compound, symmetry, functional, result
Pd2Cu3In3, "P-62m, hexagonal", r²SCAN, cell volume V (Z = 1) 132.9 Å³; volume per atom 16.61 Å³
Nd3Ga3Ge2O10S3, "P-62c, hexagonal", PBE0, cell volume V 646.0 Å³; number of formula units Z 2; volume per atom 15.38 Å³
CoNi2Ga6, P-3m1, r²SCAN, cell volume V (Z = 1) 133.1 Å³
Hf4Mn, "I4/m, tetragonal", r²SCAN, cell volume V (Z = 2) 196.7 Å³
MgAl2GeN4, "Amm2, orthorhombic", r²SCAN, cell volume V 178.0 Å³; number of formula units Z 2; volume per atom 11.12 Å³
Ti3VSb2(PO4)6, R3, r2SCAN+U, cell volume V (hexagonal axes) 1447 Å³; number of atoms in the cell 108
Sm2TiAlO6, "R-3, rhombohedral", PBE, "cell volume V (hexagonal axes, Z = 3) 341.6 Å³; volume per atom 11.39 Å³"
GaB7N4P4, Pmm2, GFN1-xTB (tight binding), cell volume V 205.0 Å³; number of formula units Z 1
Ba3BiMnF5, R-3m, r2SCAN+U, "cell volume V (hexagonal axes, Z = 6) 1378 Å³; volume per atom 22.96 Å³"
Hf3TiS5Se3, Cm, rVV10, cell volume V 555.3 Å³; number of atoms in the cell 24; volume per atom 23.14 Å³
ordered In0.25Ga0.75As0.5Sb0.5, "Amm2, orthorhombic", PET-MAD-S 1.6 (machine-learned potential), cell volume V (16 atoms) 436.0 Å³; volume per atom 27.25 Å³
LiNdCu2P2, "P-3m1, trigonal", r²SCAN, cell volume V 94.02 Å³; number of atoms in the cell 6; volume per atom 15.67 Å³